compound & symmetry & method & result \\
\hline
Pd$_4$Pt$_5$Ge$_4$ & I4/m & r2SCAN meta-GGA & interband contribution to ε$_2$ at 0.5 eV 77; interband contribution to ε$_2$ at 0.75 eV 52; interband contribution to ε$_2$ at 1 eV 38; interband contribution to ε$_2$ at 1.25 eV 33; interband contribution to ε$_2$ at 1.5 eV 24; interband contribution to ε$_2$ at 2 eV 16 \\
HfPdAu$_2$ & Pmmn & r2SCAN meta-GGA & interband contribution to ε$_2$ at 0.5 eV 59; interband contribution to ε$_2$ at 0.75 eV 23; interband contribution to ε$_2$ at 1 eV 21; interband contribution to ε$_2$ at 1.25 eV 21; interband contribution to ε$_2$ at 1.5 eV 16; interband contribution to ε$_2$ at 2 eV 12 \\
Zr$_3$PdAu$_2$Al$_3$ & P$\bar{6}$2m & r2SCAN meta-GGA & interband contribution to ε$_2$ at 0.5 eV 25; interband contribution to ε$_2$ at 0.75 eV 36; interband contribution to ε$_2$ at 1 eV 37; interband contribution to ε$_2$ at 1.25 eV 39; interband contribution to ε$_2$ at 1.5 eV 26; interband contribution to ε$_2$ at 2 eV 21 \\
Sc$_6$IrSb$_2$ & P$\bar{6}$2m & r2SCAN meta-GGA & interband contribution to ε$_2$ at 3 eV 13; interband contribution to ε$_2$ at 5 eV 8.4 \\
Y$_6$Mg$_5$Bi & Immm & r2SCAN meta-GGA & interband contribution to ε$_2$ at 0.5 eV 26; interband contribution to ε$_2$ at 0.75 eV 26; interband contribution to ε$_2$ at 1 eV 27; interband contribution to ε$_2$ at 1.25 eV 30; interband contribution to ε$_2$ at 1.5 eV 29; interband contribution to ε$_2$ at 2 eV 19 \\
AgAuZn$_3$ & Cmcm & r2SCAN meta-GGA & interband contribution to ε$_2$ at 0.5 eV 63; interband contribution to ε$_2$ at 0.75 eV 73; interband contribution to ε$_2$ at 1 eV 65; interband contribution to ε$_2$ at 1.25 eV 49; interband contribution to ε$_2$ at 1.5 eV 36; interband contribution to ε$_2$ at 2 eV 19 \\
Nb$_{14}$InSn & Cmmm & r2SCAN meta-GGA & interband contribution to ε$_2$ at 3 eV 17; interband contribution to ε$_2$ at 5 eV 14 \\
Ca3Zn2Sn7 & P2/m & r2SCAN meta-GGA & interband contribution to ε$_2$ at 3 eV 15; interband contribution to ε$_2$ at 5 eV 5.1 \\
LaMgIn6 & P4/mmm & r2SCAN meta-GGA & interband contribution to ε$_2$ at 3 eV 8.7; interband contribution to ε$_2$ at 5 eV 3.8 \\
Pt2MnAl & P4/mmm & r2SCAN meta-GGA & interband contribution to ε$_2$ at 3 eV 14; interband contribution to ε$_2$ at 5 eV 7.3 \\
gallium bismuthide & Fmmm & r²SCAN+rVV10 & interband contribution to ε$_2$ at 0.5 eV 86; interband contribution to ε$_2$ at 0.75 eV 65; interband contribution to ε$_2$ at 1 eV 69; interband contribution to ε$_2$ at 1.25 eV 46; interband contribution to ε$_2$ at 1.5 eV 40; interband contribution to ε$_2$ at 2 eV 29 \\
YNi$_5$Al$_7$ & Imm2 & r2SCAN meta-GGA & interband contribution to ε$_2$ at 0.5 eV 112; interband contribution to ε$_2$ at 0.75 eV 63; interband contribution to ε$_2$ at 1 eV 45; interband contribution to ε$_2$ at 1.25 eV 34; interband contribution to ε$_2$ at 1.5 eV 24; interband contribution to ε$_2$ at 2 eV 16 \\
Lu$_5$Ge$_3$O & P6$_3$/mcm & r2SCAN meta-GGA & interband contribution to ε$_2$ at 3 eV 14; interband contribution to ε$_2$ at 5 eV 9.5 \\
Ti$_5$InBi$_2$ & I4/mcm & r2SCAN meta-GGA & interband contribution to ε$_2$ at 3 eV 15; interband contribution to ε$_2$ at 5 eV 12 \\
CaTiPt & P4/nmm & r2SCAN meta-GGA & interband contribution to ε$_2$ at 3 eV 8.9; interband contribution to ε$_2$ at 5 eV 9.4 \\
Mg$_4$Rh$_2$In$_3$ & C2/m & r2SCAN meta-GGA & interband contribution to ε$_2$ at 0.5 eV 59; interband contribution to ε$_2$ at 0.75 eV 41; interband contribution to ε$_2$ at 1 eV 30; interband contribution to ε$_2$ at 1.25 eV 23; interband contribution to ε$_2$ at 1.5 eV 17; interband contribution to ε$_2$ at 2 eV 14 \\
Cd2OSe & Pnma & r2SCAN meta-GGA & interband contribution to ε$_2$ at 0.5 eV 1.2; interband contribution to ε$_2$ at 0.75 eV 1.1; interband contribution to ε$_2$ at 1 eV 1.5; interband contribution to ε$_2$ at 1.25 eV 1.7; interband contribution to ε$_2$ at 1.5 eV 1.8; interband contribution to ε$_2$ at 2 eV 1.9 \\
ordered Zr$_{0.5}$Ti$_{1.5}$Mn & P4/mmm & r2SCAN meta-GGA & interband contribution to ε$_2$ at 3 eV 22; interband contribution to ε$_2$ at 5 eV 9.2 \\
ZrTaFe$_2$ & P4/mmm & r2SCAN meta-GGA & interband contribution to ε$_2$ at 0.5 eV 70; interband contribution to ε$_2$ at 0.75 eV 39; interband contribution to ε$_2$ at 1 eV 31; interband contribution to ε$_2$ at 1.25 eV 29; interband contribution to ε$_2$ at 1.5 eV 26; interband contribution to ε$_2$ at 2 eV 26 \\
La$_2$Ir$_3$AgGe$_4$ & P$\bar{4}$m2 & r2SCAN meta-GGA & interband contribution to ε$_2$ at 3 eV 10; interband contribution to ε$_2$ at 5 eV 9.1 \\
BaPd$_2$Zn & Pmmn & r2SCAN meta-GGA & interband contribution to ε$_2$ at 0.5 eV 44; interband contribution to ε$_2$ at 0.75 eV 28; interband contribution to ε$_2$ at 1 eV 19; interband contribution to ε$_2$ at 1.25 eV 14; interband contribution to ε$_2$ at 1.5 eV 19; interband contribution to ε$_2$ at 2 eV 11 \\
A15 iron & - & r2SCAN meta-GGA & interband contribution to ε$_2$ at 0.5 eV 49; interband contribution to ε$_2$ at 0.75 eV 24; interband contribution to ε$_2$ at 1 eV 24; interband contribution to ε$_2$ at 1.25 eV 23; interband contribution to ε$_2$ at 1.5 eV 24; interband contribution to ε$_2$ at 2 eV 26 \\
Ti$_2$PS & R3m & r2SCAN meta-GGA & interband contribution to ε$_2$ at 3 eV 9.3; interband contribution to ε$_2$ at 5 eV 8.5 \\
LaCu2SbAs & P4/nmm & r2SCAN meta-GGA & interband contribution to ε$_2$ at 0.5 eV 29; interband contribution to ε$_2$ at 0.75 eV 27; interband contribution to ε$_2$ at 1 eV 15; interband contribution to ε$_2$ at 1.25 eV 14; interband contribution to ε$_2$ at 1.5 eV 18; interband contribution to ε$_2$ at 2 eV 20 \\